Q: What does DFT (r2SCAN) give for Ni2Cu2Zn7 [Imm2, #44]?
A: The mean Bader basin volume (Ni) is 13.1 Å³, the mean Bader basin volume (Cu) is 12.9 Å³ and the mean Bader basin volume (Zn) is 12.7 Å³.

Task: estimate the DFT (r2SCAN) result for PtBeSi [Pnma].
Answer: mean Bader basin volume (Pt) 25.1 Å³, mean Bader basin volume (Be) 2.1 Å³ and mean Bader basin volume (Si) 12.5 Å³

Task: estimate the DFT (r2SCAN) result for Mg2Ni2Ga3 [C2/m, #12].
Answer: mean Bader basin volume (Mg) 6.3 Å³, mean Bader basin volume (Ni) 19.0 Å³ and mean Bader basin volume (Ga) 18.6 Å³

Q: What does DFT (r2SCAN) give for Co2RuGaC [P4/mmm, #123]?
A: The mean Bader basin volume (Co) is 10.6 Å³, the mean Bader basin volume (Ru) is 14.8 Å³, the mean Bader basin volume (Ga) is 12.5 Å³ and the mean Bader basin volume (C) is 7.5 Å³.

Q: What does r²SCAN+rVV10 give for RaYAgS3 [C2/m, #12]?
A: The mean Bader basin volume (Ag) is 21.5 Å³, the mean Bader basin volume (Ra) is 29.2 Å³, the mean Bader basin volume (Y) is 14.6 Å³ and the mean Bader basin volume (S) is 28.8 Å³.

Q: What does DFT (r2SCAN) give for Au7Ga2 [P-62m, #189]?
A: The mean Bader basin volume (Au) is 18.5 Å³ and the mean Bader basin volume (Ga) is 12.4 Å³.

Q: What does DFT (r2SCAN) give for V4CoRu5 [P4/mmm, #123]?
A: The mean Bader basin volume (V) is 9.1 Å³, the mean Bader basin volume (Co) is 11.0 Å³ and the mean Bader basin volume (Ru) is 17.1 Å³.

Q: What does r²SCAN+rVV10 give for LaPtSb [P63/mmc, #194]?
A: The mean Bader basin volume (La) is 21.8 Å³, the mean Bader basin volume (Pt) is 26.7 Å³ and the mean Bader basin volume (Sb) is 26.9 Å³.

Task: estimate the DFT (r2SCAN) result for Y7NiS5 [Cmcm].
Answer: mean Bader basin volume (Y) 17.2 Å³, mean Bader basin volume (Ni) 35.5 Å³ and mean Bader basin volume (S) 26.8 Å³

Task: estimate the DFT (r2SCAN) result for Y5Mg [Cm, #8].
Answer: mean Bader basin volume (Y) 31.2 Å³ and mean Bader basin volume (Mg) 32.4 Å³

Task: estimate the DFT (r2SCAN) result for ScZr4Ru [C2/m, #12].
Answer: mean Bader basin volume (Sc) 12.7 Å³, mean Bader basin volume (Zr) 21.1 Å³ and mean Bader basin volume (Ru) 29.8 Å³

Task: estimate the r²SCAN+rVV10 result for Ag3Au2Br8 [P-1].
Answer: mean Bader basin volume (Ag) 20.5 Å³, mean Bader basin volume (Au) 22.7 Å³ and mean Bader basin volume (Br) 30.0 Å³

Q: What does r²SCAN+rVV10 give for C4H10N10O8P2Zn3 [C2/c, #15]?
A: The mean Bader basin volume (Zn) is 10.9 Å³, the mean Bader basin volume (C) is 4.8 Å³, the mean Bader basin volume (P) is 2.8 Å³, the mean Bader basin volume (O) is 16.3 Å³, the mean Bader basin volume (N) is 14.1 Å³ and the mean Bader basin volume (H) is 2.7 Å³.

Q: What does DFT (r2SCAN) give for B20 FeGe?
A: The mean Bader basin volume (Fe) is 11.4 Å³ and the mean Bader basin volume (Ge) is 14.9 Å³.

Task: estimate the DFT (r2SCAN) result for Fe7Ge3 [C2/m, #12].
Answer: mean Bader basin volume (Fe) 11.4 Å³ and mean Bader basin volume (Ge) 15.2 Å³

Q: What does DFT (r2SCAN) give for Sc3TiIn4 [P4/mmm, #123]?
A: The mean Bader basin volume (Sc) is 13.8 Å³, the mean Bader basin volume (Ti) is 14.4 Å³ and the mean Bader basin volume (In) is 29.0 Å³.

Q: What does DFT (r2SCAN) give for MnNiIr2 [P4/mmm]?
A: The mean Bader basin volume (Mn) is 9.1 Å³, the mean Bader basin volume (Ni) is 10.1 Å³ and the mean Bader basin volume (Ir) is 16.3 Å³.

Q: What does DFT (r2SCAN) give for Ta2Fe [I4/mmm, #139]?
A: The mean Bader basin volume (Ta) is 16.5 Å³ and the mean Bader basin volume (Fe) is 14.4 Å³.

Q: What does DFT (r2SCAN) give for Li2La3Pb4 [C2/m, #12]?
A: The mean Bader basin volume (Li) is 3.8 Å³, the mean Bader basin volume (La) is 26.7 Å³ and the mean Bader basin volume (Pb) is 42.3 Å³.

Task: estimate the r²SCAN+rVV10 result for SnTaTe2 [P-6m2, #187].
Answer: mean Bader basin volume (Sn) 33.8 Å³, mean Bader basin volume (Ta) 16.0 Å³ and mean Bader basin volume (Te) 31.2 Å³

Q: What does r²SCAN+rVV10 give for Sr6RhIr [Amm2, #38]?
A: The mean Bader basin volume (Sr) is 31.0 Å³, the mean Bader basin volume (Rh) is 51.9 Å³ and the mean Bader basin volume (Ir) is 51.8 Å³.

Task: estimate the DFT (r2SCAN) result for SrPt2AlSn [P21/m, #11].
Answer: mean Bader basin volume (Sr) 18.6 Å³, mean Bader basin volume (Pt) 30.0 Å³, mean Bader basin volume (Al) 8.7 Å³ and mean Bader basin volume (Sn) 20.8 Å³

Task: estimate the DFT (r2SCAN) result for MgPt9Al2 [P4/mmm, #123].
Answer: mean Bader basin volume (Mg) 4.9 Å³, mean Bader basin volume (Pt) 18.1 Å³ and mean Bader basin volume (Al) 5.1 Å³

Task: estimate the DFT (r2SCAN) result for SrPd2Ag3 [P6/mmm, #191].
Answer: mean Bader basin volume (Sr) 19.2 Å³, mean Bader basin volume (Pd) 20.4 Å³ and mean Bader basin volume (Ag) 20.4 Å³

Task: estimate the DFT (r2SCAN) result for Ir11Zn6B6 [Pmmm].
Answer: mean Bader basin volume (Ir) 16.5 Å³, mean Bader basin volume (Zn) 10.2 Å³ and mean Bader basin volume (B) 6.1 Å³

Task: estimate the r²SCAN+rVV10 result for CsHgHfTe3 [P-1, #2].
Answer: mean Bader basin volume (Cs) 39.3 Å³, mean Bader basin volume (Hg) 30.4 Å³, mean Bader basin volume (Hf) 15.2 Å³ and mean Bader basin volume (Te) 44.3 Å³

Task: estimate the DFT (r2SCAN) result for Rh2HfGa [I4/mmm, #139].
Answer: mean Bader basin volume (Rh) 18.1 Å³, mean Bader basin volume (Hf) 12.1 Å³ and mean Bader basin volume (Ga) 12.9 Å³

Task: estimate the DFT (r2SCAN) result for La12In3Bi [P4/mmm, #123].
Answer: mean Bader basin volume (La) 29.9 Å³, mean Bader basin volume (In) 41.2 Å³ and mean Bader basin volume (Bi) 42.6 Å³

Q: What does DFT (r2SCAN) give for ZnAl [Cm, #8]?
A: The mean Bader basin volume (Zn) is 16.2 Å³ and the mean Bader basin volume (Al) is 14.3 Å³.

Q: What does DFT (r2SCAN) give for YNi2In2 [P4/nmm, #129]?
A: The mean Bader basin volume (Y) is 17.1 Å³, the mean Bader basin volume (Ni) is 17.8 Å³ and the mean Bader basin volume (In) is 21.9 Å³.

Q: What does r²SCAN+rVV10 give for Sr5Al2Bi6 [Pbam, #55]?
A: The mean Bader basin volume (Sr) is 21.2 Å³, the mean Bader basin volume (Al) is 16.2 Å³ and the mean Bader basin volume (Bi) is 51.4 Å³.

Task: estimate the DFT (r2SCAN) result for CaYAuSi3 [Fmmm, #69].
Answer: mean Bader basin volume (Ca) 13.4 Å³, mean Bader basin volume (Y) 16.2 Å³, mean Bader basin volume (Au) 28.8 Å³ and mean Bader basin volume (Si) 21.2 Å³